Calculated properties

We ran optB88-vdW on D022 niobium trialuminide and found that its volume of the unit cell is 128.9 Å³ and its number of formula units Z is 2.
We ran PET-OMAD-S (machine-learned potential) on La-123 (LaBCO) and found that its volume of the unit cell (13 atoms) is 176.3 Å³ and its volume per atom is 13.56 Å³.
When greenockite (cadmium(II) sulfide) is calculated with r2SCAN, the volume of the unit cell is 101.9 Å³, the number of atoms in the cell is 4 and the volume per atom is 25.47 Å³.
We ran AM05 on tetragonal Pd5ZnSe [#123] and found that its volume of the unit cell (7 atoms) is 106.3 Å³ and its volume per atom is 15.19 Å³.
We ran HSE06 on monoclinic Au3CoNi2O6 [#12] (remark: not the ground state; doubtful) and found that its volume of the unit cell (24 atoms) is 272.4 Å³.
When monoclinic MnInO2(BO3) [#14] is calculated with r2SCAN+U, the volume of the unit cell (Z = 4) is 320.3 Å³.
When TiTaNb4Sn2 [P-4m2] is calculated with r2SCAN, the volume of the unit cell (Z = 1) is 148.2 Å³.
We ran PET-OMat-S (machine-learned potential) on rhombohedral NaCrSe2 [#166] and found that its volume of the unit cell (hexagonal axes, Z = 3) is 253.6 Å³.